Computed values

CuHf4N3 (R-3m) by DFT-r2SCAN => 3d-projected electron count per Cu site in the occupied bands 9.7, band center ε_3d − EF of occupied Cu states -3.26 eV, 5d-projected electron count per Hf site in the occupied bands 2.6, band center ε_5d − EF of occupied Hf states -3.83 eV, 2p-projected electron count per N site in the occupied bands 4.1, band center ε_2p − EF of occupied N states -5.96 eV
Ge1 Ir1 Pr1 (Pnma) by DFT-r2SCAN => 5d-projected electron count per Pr site in the occupied bands 2.3, band center ε_5d − EF of occupied Pr states -2.63 eV, 5d-projected electron count per Ir site in the occupied bands 8.0, band center ε_5d − EF of occupied Ir states -2.85 eV, 4s-projected electron count per Ge site in the occupied bands 1.4, band center ε_4s − EF of occupied Ge states -9.32 eV
Ga1 Ni1 O3 (P-1) by r2SCAN+U => 3d-projected electron count per Ni site in the occupied bands 8.0, barycentre of the filled part of the Ni 3d band referenced to the valence band edge Ev -3.28 eV, 4s-projected electron count per Ga site in the occupied bands 0.5, barycentre of the filled part of the Ga 4s band referenced to the valence band edge Ev -6.06 eV, 4p-projected electron count per Ga site in the occupied bands 0.7, barycentre of the filled part of the Ga 4p band referenced to the valence band edge Ev -4.21 eV
Ca1 Mn2 O6 Y1 (Pmn21) by r2SCAN+U => 4d-projected electron count per Y site in the occupied bands 1.2, band center ε_4d − EF of occupied Y states -4.26 eV, 3d-projected electron count per Mn site in the occupied bands 4.9, band center ε_3d − EF of occupied Mn states -4.69 eV, 2p-projected electron count per O site in the occupied bands 5.1, band center ε_2p − EF of occupied O states -3.80 eV
Ce1 Cu2 O2 Te2 Y1 (P4mm) by DFT-r2SCAN => 3d-projected electron count per Cu site in the occupied bands 9.8, barycentre of the filled part of the Cu 3d band referenced to the valence band edge Ev -3.01 eV, 2p-projected electron count per O site in the occupied bands 4.8, barycentre of the filled part of the O 2p band referenced to the valence band edge Ev -4.97 eV, 5s-projected electron count per Te site in the occupied bands 1.7, barycentre of the filled part of the Te 5s band referenced to the valence band edge Ev -12.38 eV
B1 Dy1 Pt3 (P4mm) by DFT-r2SCAN => 5d-projected electron count per Dy site in the occupied bands 2.0, band center ε_5d − EF of occupied Dy states -3.76 eV, 5d-projected electron count per Pt site in the occupied bands 8.9, band center ε_5d − EF of occupied Pt states -3.88 eV, 2p-projected electron count per B site in the occupied bands 2.6, band center ε_2p − EF of occupied B states -4.83 eV
C20H16N14Ni (P-1) by r2SCAN+rVV10 => 3d-projected electron count per Ni site in the occupied bands 8.3, barycentre of the filled part of the Ni 3d band referenced to the valence band edge Ev -1.79 eV, 2p-projected electron count per C site in the occupied bands 2.4, barycentre of the filled part of the C 2p band referenced to the valence band edge Ev -5.41 eV, 2p-projected electron count per N site in the occupied bands 3.3, barycentre of the filled part of the N 2p band referenced to the valence band edge Ev -4.13 eV
Ir4 Mg1 Y1 (F-43m) by DFT-r2SCAN => 4d-projected electron count per Y site in the occupied bands 2.3, band center ε_4d − EF of occupied Y states -3.02 eV, 5d-projected electron count per Ir site in the occupied bands 8.0, band center ε_5d − EF of occupied Ir states -3.07 eV